Computed values

Formula  Method  Remark  High-frequency relative permittivity (ε_∞)  Static dielectric constant (electronic + ionic)
a-Ge₅₀S₂₅Se₂₅  r2SCAN+rVV10  a learned potential made the glass  10.2  18.6
a-SnO₂–ZnO–SiO₂–In₂O₃ (55.8 mol% SnO₂, 23.2 mol% ZnO, 15.8 mol% SiO₂, 5.3 mol% In₂O₃)  r2SCAN+rVV10  a learned potential made the glass  3.90  13.3
amorphous Hf78Si22 oxide  r2SCAN+rVV10  a learned potential made the glass  3.83  15.6
a-HfO₂–Al₂O₃ (94.2 mol% HfO₂, 5.8 mol% Al₂O₃)  r2SCAN+rVV10  a learned potential made the glass  4.18  17.9
a-Si₁₅As₆Se₇₉ (at.%)  r2SCAN+rVV10  a learned potential made the glass  6.02  7.50
a-Al₂O₃–TiO₂ (55 mol% Al₂O₃, 45 mol% TiO₂)  r2SCAN+rVV10  a learned potential made the glass  3.62  13.8
a-Si₀.₇₈Al₀.₂₂O₀.₆₇N₀.₈₂  r2SCAN+rVV10  a learned potential made the glass  3.33  7.59
a-ZrO₂–TiO₂–HfO₂ (67 mol% ZrO₂, 21 mol% TiO₂, 12 mol% HfO₂)  r2SCAN+rVV10  a learned potential made the glass  4.81  24.6
a-SiO₂–Al₂O₃–B₂O₃–MgO (46.1 mol% SiO₂, 18.4 mol% Al₂O₃, 13.2 mol% B₂O₃, 22.4 mol% MgO)  r2SCAN+rVV10  a learned potential made the glass  2.40  5.67
amorphous Si65Ca24Al11 oxynitride with 37% N  r2SCAN+rVV10  a learned potential made the glass  3.10  8.46
a-Ge₁₂Si₁₅Te₃₈Se₃₅ (at.%)  r2SCAN+rVV10  a learned potential made the glass  8.54  14.5
amorphous Sb27Ge17Se56  r2SCAN+rVV10  a learned potential made the glass  10.5  22.8